First-principles data

1. Ag₂Au₂Ga₃ [No. 12]: r2SCAN meta-GGA conventional cell volume 255.9 Å³, number of formula units Z 2, volume per atom 18.28 Å³
2. Ru3Ge7 [Im-3m]: r2SCAN meta-GGA conventional cell volume 653.6 Å³, number of atoms in the cell 40
3. MgRh₂Sn [No. 225]: DFT (PBEsol) conventional cell volume (Z = 4) 245.6 Å³, volume per atom 15.35 Å³
4. Co₃Sr [No. 166]: r2SCAN meta-GGA conventional cell volume (hexagonal axes, 12 atoms) 229.7 Å³
5. As₅Bi₃Te₆ [No. 6]: r2SCAN meta-GGA conventional cell volume (14 atoms) 427.0 Å³
6. K4NaCl5 [I4/m]: DFT (PBEsol) conventional cell volume 569.1 Å³, number of atoms in the cell 20, volume per atom 28.45 Å³
7. KTe₂Tl [No. 140]: HISS conventional cell volume 567.5 Å³, number of formula units Z 4
8. CuGaSiTe₄ [No. 82]: r2SCAN+rVV10 conventional cell volume (14 atoms) 404.2 Å³, volume per atom 28.87 Å³